Calculations on Mg2O7Ta2 (#2) with r²SCAN yield a bulk modulus of 120 GPa.